DFT results

cesium silver indium chloride double perovskite (Fm3̄m, No. 225) by r2SCAN+rVV10 → mean Bader atomic volume of cesium 36.6 Å^3, mean Bader atomic volume of silver 18.2 Å^3, mean Bader atomic volume of indium 13.5 Å^3, mean Bader atomic volume of chlorine 29.7 Å^3